## FeTaO4 [F222]
N12 results
conventional cell volume (Z = 4): 287.7 Å³

## pyrite-type MnSe$_{2}$
SCAN results
volume of the conventional unit cell: 260.4 Å³
number of formula units Z: 4
volume per atom: 21.70 Å³

## Mg4TeSeS10 [P-1, triclinic]
r²SCAN results
conventional cell volume (16 atoms): 340.0 Å³

## orthorhombic CaGeO$_{2}$(O$_{2}$) [Pmma, No. 51]
r²SCAN results
unit-cell volume: 128.0 Å³
number of formula units Z: 2